Simulation summary

Calculations on Mg3BiSb5 (I212121) with strained cells' stresses (r2SCAN+rVV10) yield a longitudinal modulus, as AMSET was given it of 51 GPa.

Calculations on AgCd₂AlSe₂S₂ (#8) with strained cells' stresses (r2SCAN+rVV10) yield a longitudinal modulus, as AMSET was given it of 73 GPa.

With strained cells' stresses (r2SCAN+rVV10), we obtain for MgSb₂Te₂Se₂ (#166) (temperature: 300, bands: hse06, carriers: electrons, doping: 19) a longitudinal modulus, as AMSET was given it of 63 GPa.

With strained cells' stresses (r2SCAN), we obtain for CuCdAlTe₃ (#8) a longitudinal modulus, as AMSET was given it of 78 GPa.